Computed values

When BiMg₂Pd₉ (space group P4/mmm, no. 123) is calculated with DFT-r2SCAN, the formation energy from the elements is -0.40 eV/atom.

We ran DFT-r2SCAN on CmTiO₃ (space group Pnma, no. 62) and found that its formation energy from the elements is -3.40 eV/atom.

When B₂O₆PbPu (space group R-3, no. 148) is calculated with DFT-r2SCAN, the formation energy from the elements is -2.60 eV/atom.

We ran r2SCAN+rVV10 on C₄Cs₄N₄Re₆S₉ (space group P-1, no. 2) and found that its formation energy from the elements is -0.66 eV/atom.

We ran DFT-PBEsol on CdHg₃Te₅Zn (space group R3m, no. 160) and found that its formation energy from the elements is -0.23 eV/atom.

We ran r2SCAN+rVV10 on MnFe2SiGe (space group Pm) (remark: doubtful: it includes the strain energy of another functional's geometry) and found that its formation energy from the elements is -0.12 eV/atom.

We ran DFT-r2SCAN on Ba₂Sc₂Se₅ (space group Ima2, no. 46) and found that its formation energy from the elements is -2.11 eV/atom.

We ran DFT-r2SCAN on beryllium silicate (Be₂SiO₄) (space group P2₁/m, no. 11) and found that its formation energy from the elements is -2.90 eV/atom. In experiments on Be2SiO4 (R-3), the formation enthalpy is -2117 kJ/mol (298 K).

When BeHg₂Te₃ (space group Cc, no. 9) is calculated with DFT-r2SCAN, the formation energy from the elements is -0.27 eV/atom.

We ran MACE-MPA-0+D3(BJ) (machine-learned potential) on Cd2Mg5Te7 (space group R3m) and found that its formation energy from the elements is -0.68 eV/atom.

We ran r2SCAN+rVV10 on barium orthotitanate (Ba₂TiO₄) (space group P2₁/c, no. 14) and found that its formation energy from the elements is -3.34 eV/atom. Experiment gives it a formation enthalpy of -538 kcal/mol (298 K).

We ran DFT-r2SCAN on CoFe₂Ir (space group P4/mmm, no. 123) and found that its formation energy from the elements is -0.19 eV/atom.

We ran DFT-PBEsol on W6Ag (space group R-3) and found that its formation energy from the elements is 0.27 eV/atom.

We ran DFT-r2SCAN on Pd₉Sb₂V (space group P4/mmm, no. 123) and found that its formation energy from the elements is -0.33 eV/atom.

When potassium trifluorostannate(II) (KSnF₃) (space group P-1, no. 2) is calculated with DFT-r2SCAN, the formation energy from the elements is -2.71 eV/atom.

We ran r2SCAN+U on a random mixed crystal of Zn₀.₂₅Co₀.₇₅PtF₆ (space group R-3, no. 148) and found that its formation energy from the elements is -1.91 eV/atom.